First-principles data

Calculations on PbSnB2O6 (space group R-3) with HSE yield a calculated Eg (direct) of 5.52 eV.
Calculations on body-centered cubic vanadium with WC yield a density of states N(E) averaged over approximately EF ± 0.4 eV of 1.572 states/eV per atom.
With GGA-PBEsol, we obtain for alpha-quartz SiO2 (space group P3121) (+2% biaxial strain in the (0001) plane) a lowest zone-center optical phonon frequency (negative if imaginary) of 107.4 cm-1.
Calculations on VNbN2 (space group P-6m2) with GGA-PBEsol (remark: doubtful) yield a phonon resistivity ρph perpendicular to c at room temperature of 26.83 micro-ohm cm, a phonon-limited electrical resistivity ρc at room temperature of 44.76 micro-ohm cm, an electron-phonon coupling constant λ of 0.098 and a 300 K electron mean free path of 19.86 nm.
With PET-OMat-S+D3(BJ) (machine-learned potential), we obtain for a two-dimensional (2D) nanosheet of ordered In0.5Ga0.5Se (space group R3m) (number of layers: 1) an energy of cleavage of 0.31 J/m².
Calculations on AlTi3O (space group Pm-3m) with r²SCAN yield a calculated band gap Eg of 0.00 eV.
Calculations on ordered AlSe0.5S0.5 (space group R3m) with DFT-LDA yield a lowest zone-center optical phonon frequency (negative if imaginary) of 75.16 cm-1.
With r2SCAN+rVV10, we obtain for GaZnPS (space group R3m) a net magnetic moment μ of 0.00 μB per atom.
Calculations on SmSI (space group R-3m) with r²SCAN yield an electron effective mass in the lightest direction of 1.01 mₑ, a maximum directional electron effective mass of 8.43 mₑ, a DOS effective mass of electrons mde of 3.88 mₑ, a splitting between the lowest and next conduction bands at the conduction band minimum of 0.76 eV, a closest approach in energy of the next band to the lowest conduction band in the vicinity of the CBM of 0.64 eV and a smallest principal effective mass of holes of 0.57 mₑ.
With r²SCAN, we obtain for PtNiFeGe (space group Pmmm) a maximum on-site magnetic moment of 3.00 Bohr magnetons, a saturation magnetization of 0.00 T, an abs(P(EF)) of 0.0 % and an energy gain of the FM state over the most stable alternative spin configuration of -90.3 meV per magnetic atom.
Calculations on B1 calcium selenide (under uniaxial strain of +3% in the [001] direction) with MACE-MPA-0+D3(BJ) (machine-learned potential) yield a mean atomic volume of 26.1 Å3/atom.
With r2SCAN+rVV10, we obtain for MgBa2F6 (space group I4/mmm) a min. optical phonon freq. of 84 cm-1, a max. Gamma-point phonon frequency (incl. LO/TO splitting) of 601 cm-1 and a total width Δω of the hyperbolic spectral ranges of 261 cm-1.
Calculations on B2 CuPd (space group Pm-3m) (-1.2% (001) biaxial strain) with GGA-PBEsol yield a crystal density of 10.89 g/cm3, an average nearest-neighbor distance of 2.563 Å, a shortest Cu–neighbor distance in the first coordination shell of 2.563 Å, a d_max from Cu to its first coordination shell of 2.563 Å and a strain along the (001) plane normal of 2.121 %.
With optB86b-vdW, we obtain for CaSrH2F2 (space group P21/m) a mean atomic volume of 13.9 Å3/atom.
Calculations on 2H-strontium nickelate with r²SCAN yield a crystal density of 5.44 g/cm3 and a cohesive energy Ec of 4.93 eV per atom.
Calculations on InIrTi6 (space group Pm-3) with r²SCAN yield a net magnetic moment μ of 0.00 μB per atom.